First-principles data

HSE06 gives tetragonal La2Pd2O5 (P42/m) a cell volume of 251.3 Å³ and a number of atoms in the cell of 18.